Computed values

Ti2Sn [No. 194] by LDA → unit cell volume (6 atoms) 102.9 Å³, volume per atom 17.15 Å³
CuAl2 [No. 139] by PBE → conventional cell volume 88.59 Å³, number of atoms in the cell 6, volume per atom 14.77 Å³
TaSi2 [Fddd] by HISS → unit cell volume (Z = 8) 345.5 Å³
monoclinic double perovskite Sr2InNbO6 by r2SCAN0 → unit cell volume (Z = 2) 263.6 Å³
ilmenite-type NaBiO3 by r2SCAN → unit cell volume (hexagonal axes) 429.6 Å³, number of formula units Z 6, volume per atom 14.32 Å³
Ag2SeO3 [Cm] by rev-vdW-DF2 → cell volume V (12 atoms) 189.8 Å³
Sb2SeBr [No. 166] by r2SCAN+rVV10 → unit cell volume (hexagonal axes) 749.0 Å³, number of atoms in the cell 24
In4AlGa3S3Se5 [No. 6] by LDA → cell volume 400.0 Å³, number of formula units Z 1, volume per atom 25.00 Å³
TiTaMo2 [F-43m] by PET-OMAD-S (machine-learned potential) → unit-cell volume (Z = 4) 252.9 Å³
Be5Zr [No. 191] by HISS → unit cell volume 61.73 Å³, number of formula units Z 1
K4Ga3AlO8 [No. 29] by r2SCAN → volume of the unit cell 951.7 Å³, number of formula units Z 4
MgCu2GeTe3Se [No. 8] by PET-OMat-S (machine-learned potential) → conventional cell volume 441.0 Å³, number of atoms in the cell 16
Mg7S2Se2Te3 [C2/m] by PBEsol → volume of the unit cell 609.1 Å³, number of atoms in the cell 28, volume per atom 21.75 Å³
CoNi3Cu4 [No. 160] by PBEsol → unit cell volume (hexagonal axes) 259.2 Å³, number of atoms in the cell 24
CdRuNi2C [No. 123] by PBEsol → cell volume V (Z = 1) 59.08 Å³
cubic BAs [No. 216] by BEEF-vdW → conventional cell volume 112.5 Å³, number of formula units Z 4